Simulation summary

## FeO7RuY2 (space group No. 74)
r2SCAN+U results
molar heat capacity at constant volume at 50 K: 29 J/(mol K)
molar heat capacity at constant volume at 100 K: 86 J/(mol K)
molar heat capacity at constant volume at 200 K: 170 J/(mol K)
molar heat capacity at constant volume at 298 K: 213 J/(mol K)
molar heat capacity at constant volume at 600 K: 256 J/(mol K)
molar heat capacity at constant volume at 1000 K: 267 J/(mol K)

## FeIr2V (space group No. 123)
DFT (r2SCAN) results
energy above the ground-state hull: 42 meV/atom
cohesive energy of the solid: 6.30 eV per atom
D(E_F): 0.91 per eV per atom
γ_bare: 8.56 mJ/(mol K²)
crystal density: 15.24 g/cm³
E_form (SOC): -0.401 eV per atom

## beta-Cu2V2O7 (space group C2/c)
DFT (r2SCAN) results
S_vib(50 K): 20 J/(mol K)
S_vib(100 K): 64 J/(mol K)
S_vib(200 K): 153 J/(mol K)
S_vib(298 K): 226 J/(mol K)
S_vib(600 K): 386 J/(mol K)
S_vib(1000 K): 517 J/(mol K)

## Mg4SSe3 (space group No. 221)
DFT (r2SCAN) results
molar heat capacity at constant volume at 50 K: 47.2 J/(mol K)
molar heat capacity at constant volume at 100 K: 120.0 J/(mol K)
molar heat capacity at constant volume at 200 K: 172.0 J/(mol K)
molar heat capacity at constant volume at 298 K: 186.4 J/(mol K)
molar heat capacity at constant volume at 600 K: 196.0 J/(mol K)
molar heat capacity at constant volume at 1000 K: 198.4 J/(mol K)

## NiPZr (space group No. 194)
PBEsol+DMFT results
γ_el: 5.277 mJ/(mol K²)

## amorphous H46Si30N14O10 at 1.978 g/cm³
r2SCAN+rVV10 results
remark: a learned potential made the glass
S_vib at T = 300 K: 1.27 k_B per atom
phonon zero-point energy: 158 meV/atom

## Cu4Ga2Sc3 (space group No. 12)
DFT (r2SCAN) results
energy above the ground-state hull: 32 meV/atom
cohesive energy of the solid: 4.13 eV per atom
D(E_F): 0.47 per eV per atom
γ_bare: 9.99 mJ/(mol K²)
crystal density: 6.07 g/cm³

## Co5GeLa12 (space group No. 71)
DFT (r2SCAN) results
energy above the ground-state hull: 67 meV/atom
cohesive energy of the solid: 4.26 eV per atom
D(E_F): 0.66 per eV per atom
γ_bare: 28.1 mJ/(mol K²)
crystal density: 6.83 g/cm³

## Au2Ba5Sn (space group No. 140)
DFT (r2SCAN) results
energy above the ground-state hull: 27 meV/atom
cohesive energy of the solid: 3.21 eV per atom
D(E_F): 0.76 per eV per atom
γ_bare: 14.24 mJ/(mol K²)
crystal density: 6.29 g/cm³
E_form (SOC): -0.678 eV per atom

## AgBi4Rh3Sr2 (space group No. 115)
r2SCAN+rVV10 results
energy above the ground-state hull: 81 meV/atom
cohesive energy of the solid: 3.89 eV per atom
D(E_F): 0.66 per eV per atom
γ_bare: 15.6 mJ/(mol K²)
crystal density: 9.63 g/cm³
E_form (SOC): -0.376 eV per atom

## Ag9In4 with Bi on 3 of 16 In sites
DFT (r2SCAN) results
remark: it fails the test of stability
relative formation volume: -6.07 %
formation enthalpy: -0.0187 eV/atom
E_hull (compound itself excluded from the hull): 0.027 eV/atom

## PtCoO2 (space group R-3m)
DFT-PBEsol results
entropy at 298.15 K: 67.72 J/(mol K)

## niobium monoxide (NbO) (space group No. 221), at 2.5 GPa
PBEsol+DMFT results
γ_el: 2.586 mJ/(mol K²)
measured: NbO (ordered defect NaCl, Pm-3m) at ambient pressure: Sommerfeld coefficient = 2.48 mJ/(mol K²)

## Ge6Lu4Rh7 (space group No. 229)
DFT (r2SCAN) results
energy above the ground-state hull: 0.0 meV/atom
cohesive energy of the solid: 5.63 eV per atom
D(E_F): 0.44 per eV per atom
γ_bare: 17.5 mJ/(mol K²)
crystal density: 10.95 g/cm³

## Au2Mg (space group No. 63)
DFT (r2SCAN) results
energy above the ground-state hull: 5 meV/atom
cohesive energy of the solid: 3.32 eV per atom
D(E_F): 0.28 per eV per atom
γ_bare: 2.01 mJ/(mol K²)
crystal density: 13.24 g/cm³
E_form (SOC): -0.473 eV per atom

## Ge3Mg4SnSr2 (space group No. 115)
DFT (r2SCAN) results
energy above the ground-state hull: 44 meV/atom
cohesive energy of the solid: 3.02 eV per atom
D(E_F): 0.18 per eV per atom
γ_bare: 4.2 mJ/(mol K²)
crystal density: 4.14 g/cm³
E_form (SOC): -0.485 eV per atom